Calculated properties

crystal  space group  system  functional  remark  result
LaMgPbH  #129  -  DFT-HSE06  -  calculated band gap with SOC 0.00 eV
SrPtAuGa2  P4/nmm  -  DFT-r2SCAN  -  calculated band gap with SOC 0.00 eV
TaNbSe3  #40  -  DFT-HSE06  -  calculated band gap with SOC 0.00 eV
Cd0.375Ge0.625Se  #62  disordered solid solution  DFT-HSE06  The cell didn't keep the structure that is given, since its atoms moved up to 3.0 Å from their sites and it was strained by 4%, so its values are those of a distorted form  calculated band gap with SOC 1.56 eV
BaScPt  #129  -  r2SCAN+rVV10  -  calculated band gap with SOC 0.00 eV
Sr2NiAuN  P4/mmm  -  DFT-HSE06  -  calculated band gap with SOC 0.00 eV
Sc4TiSb5  #139  -  DFT-r2SCAN  -  calculated band gap with SOC 0.00 eV
MnIr3  I4/mmm  -  DFT-r2SCAN  -  calculated band gap with SOC 0.00 eV
HgIn2F2  #139  -  DFT-HSE06  -  calculated band gap with SOC 0.00 eV
K2Au  I4/mcm  -  DFT-r2SCAN  -  calculated band gap with SOC 0.00 eV
FeCo14Ir  #38  -  DFT-r2SCAN  -  calculated band gap with SOC 0.00 eV
TlNiMnSe3  P21/m  -  DFT-r2SCAN  -  calculated band gap with SOC 0.00 eV
Mn2TaSe6  #12  -  r2SCAN+rVV10  -  calculated band gap with SOC 0.00 eV
Ba4BiScTi4O15  #65  -  DFT-HSE06  -  calculated band gap with SOC 2.73 eV
Cu2GaTe3  Cc  -  DFT-HSE06  -  calculated band gap with SOC 0.00 eV
Ra4Zr3TiO12  #123  -  DFT-HSE06  -  calculated band gap with SOC 3.20 eV; calculated density 8.04 g cm⁻³; E_hull (compound itself excluded from the hull) 18 meV/atom
La10Sb3Te3  P-62m  -  r2SCAN+rVV10  -  calculated band gap with SOC 0.00 eV
Cs24Sn7Sb2Te23  P1  -  HSEsol  -  calculated band gap with SOC 0.50 eV; calculated density 4.66 g cm⁻³; E_hull (compound itself excluded from the hull) 27 meV/atom
ScTi2Pt2In3  #38  -  DFT-r2SCAN  -  calculated band gap with SOC 0.00 eV
LuP0.5V0.5O4  #141  disordered solid solution  DFT-HSE06  -  calculated band gap with SOC 4.77 eV; calculated band-gap bowing 5.94 eV
MgAuIn  #189  -  DFT-r2SCAN  -  calculated band gap with SOC 0.00 eV
MgNiSn3  #65  -  DFT-r2SCAN  -  calculated band gap with SOC 0.00 eV
SrRh4Sb2  #136  -  DFT-r2SCAN  -  calculated band gap with SOC 0.00 eV
HfPtAu  #129  -  DFT-r2SCAN  -  calculated band gap with SOC 0.00 eV
Sr2GaSnTe5  #36  -  r2SCAN+rVV10  -  calculated band gap with SOC 0.00 eV
SrLaAu2  #123  -  DFT-r2SCAN  -  calculated band gap with SOC 0.00 eV
Ca2NiPt4Ga3  P-4m2  -  DFT-r2SCAN  -  calculated band gap with SOC 0.00 eV
SnP2N4  #35  -  DFT-r2SCAN  -  calculated band gap with SOC 3.26 eV
PdCu2Sn4  #166  -  DFT-r2SCAN  -  calculated band gap with SOC 0.00 eV
La2Cu3Au2  #12  -  DFT-r2SCAN  -  calculated band gap with SOC 0.00 eV
VSbO2  #12  -  r2SCAN+U  -  calculated band gap with SOC 0.00 eV
La8Te4SeS3  #166  -  DFT-HSE06  -  calculated band gap with SOC 0.00 eV